Computed values

Within mBJ, tetragonal AgK₅O₂Po in P4/mmm (remark: doubtful) is found to have a hole eff. mass (directional harmonic avg.) of 2.801 m_0.
cubic HfO₃Ra in Pm3̄m was studied in DFT (PBEsol) (remark: doubtful: two programs disagree under PBEsol), where its hole eff. mass (directional harmonic avg.) equals 0.592 m_0.
tetragonal Ag₂CaSe₂ in I4/mmm was studied in r2SCAN meta-GGA, where its hole eff. mass (directional harmonic avg.) equals 0.637 m_0 and its 50th-percentile optical transition energy equals 3.951 eV.
Within HSE12s, Ba4As2ClBr in P2/m (remark: doubtful) is found to have a hole eff. mass (directional harmonic avg.) of 1.345 m_0.
Within r2SCAN meta-GGA, rhombohedral ordered Cd₀.₆Mg₀.₄Se₀.₄Te₀.₆ in R3m is found to have a hole eff. mass (directional harmonic avg.) of 0.370 m_0.
monoclinic In₃S₄SbTe₂ in Cm was studied in HSE06 hybrid DFT (remark: doubtful), where its hole eff. mass (directional harmonic avg.) equals 1.191 m_0.
Within TM, trigonal ordered In₀.₂₅Al₀.₇₅Sb₀.₂₅As₀.₇₅ in P3m1 (-2% biaxial strain parallel to (0001)) is found to have a hole eff. mass (directional harmonic avg.) of 0.254 m_0.
Within r2SCAN meta-GGA, triclinic GaMgSScSe₂Te in P1 is found to have a hole eff. mass (directional harmonic avg.) of 1.058 m_0.
Within DFT (PBEsol), trigonal Ba₂CaSe₃ in P3̄m1 is found to have a hole eff. mass (directional harmonic avg.) of 0.466 m_0, a shear modulus (VRH average) of 24.76 GPa, an E_Hill of 62.42 GPa, a C11 of 72.35 GPa and a C12 of 24.54 GPa.
monoclinic Ag₃Ga₂InS₆ in C2/m was studied in TASK (remark: doubtful), where its hole eff. mass (directional harmonic avg.) equals 0.619 m_0.
GaAl6NAs6 in Cm (-1.2% uniaxial strain along [100]) was studied in r2SCAN meta-GGA, where its hole eff. mass (directional harmonic avg.) equals 0.380 m_0, its E(ε) − E(0) equals 0.776 meV per atom and its σ (uniaxial, tension positive) equals -0.984 GPa.
Within GLLB-SC, Cd3Zn2STe4 in Cm is found to have a hole eff. mass (directional harmonic avg.) of 0.228 m_0.
monoclinic CaO₆SrTeZn in Cm was studied in HSEsol+SOC (remark: doubtful), where its hole eff. mass (directional harmonic avg.) equals 1.121 m_0.
orthorhombic ordered Cs₀.₇₅K₀.₂₅H in Cmmm was studied in HSE06 hybrid DFT (remark: doubtful), where its hole eff. mass (directional harmonic avg.) equals 0.757 m_0.
cubic CsF in Fm3̄m (in the TlF lattice) was studied in r2SCAN meta-GGA, where its hole eff. mass (directional harmonic avg.) equals 1.314 m_0.
lapieite (CuNiS₃Sb) (+0.5% biaxial strain parallel to (001)) was studied in DFT (PBEsol) (remark: doubtful: the gap is so narrow that the bands may be inverted), where its hole eff. mass (directional harmonic avg.) equals 0.570 m_0.
Within HSE06+D3(BJ), monoclinic C₄H₂₁NO₆ in P2₁/m (pressurized to 2 GPa) (remark: doubtful) is found to have a hole eff. mass (directional harmonic avg.) of 3.762 m_0.
Within MS-B86bl, orthorhombic CaMg₂S₃ in Immm is found to have a hole eff. mass (directional harmonic avg.) of 0.582 m_0.
rhombohedral ordered Ga₂.₅Al₀.₅N₂P in R3 was studied in DFT (PBEsol), where its hole eff. mass (directional harmonic avg.) equals 0.489 m_0.
Within TM, orthorhombic K₂O₂Pt in Cmc2₁ (remark: doubtful) is found to have a hole eff. mass (directional harmonic avg.) of 2.255 m_0.
monoclinic ordered Ag₂GeS₂Te₀.₅Se₀.₅ in Cm was studied in DFT (PBEsol) (remark: doubtful), where its hole eff. mass (directional harmonic avg.) equals 0.150 m_0.
Within vdW-DF3-opt2, monoclinic F₈SiSr₂ in C2/m (remark: doubtful) is found to have a hole eff. mass (directional harmonic avg.) of 2.705 m_0.
Within DFT-LDA, rhombohedral I₂SeSr₂ in R3̄m is found to have a hole eff. mass (directional harmonic avg.) of 0.497 m_0, a shear modulus (VRH average) of 12.99 GPa, an E_Hill of 33.10 GPa, a C11 of 47.70 GPa and a C12 of 14.07 GPa.
tetragonal FLiSrTe in P4/nmm was studied in r2SCAN meta-GGA (remark: doubtful), where its hole eff. mass (directional harmonic avg.) equals 0.685 m_0.